{"compound": "Zn3In2As2Se2S", "space_group": "Imm2", "system": "bands: hse06, direction: fastest, kelvin: 300, field: 100, length: 50", "method": "ensemble Monte Carlo (on r2SCAN's valleys corrected by HSE06)", "electron v_d,max [10⁷ cm/s]": 2.13, "E-field to attain 90% of max. electron velocity [kV/cm]": 12, "electron peak-velocity field [kV/cm]": 16, "percentage fall in electron velocity from its maximum on doubling the field [%]": 32, "transient electron drift velocity averaged over the initial 50 nm at 100 kV/cm [10⁷ cm/s]": 4.53, "electron mobility parallel to the electric field (Monte Carlo) [cm²/Vs]": 2200}